Computed values

cubic Fe-Ga compound FeGa (Pm$\bar{3}$m) / PBEsol+DMFT (remark: doubtful: the result may owe much to the strain of another method's geometry) / γ$_{el}$ 17.694 mJ/(mol K²)